First-principles data

HSE06, as a correction to r2SCAN run on ilmenite-type CdGeO3, (0001) surface finished: E_vac − EC (HSE06) = 3.07 eV, surface ionisation energy (IE) of the most stable crystal face calculated with HSE06 = 6.45 eV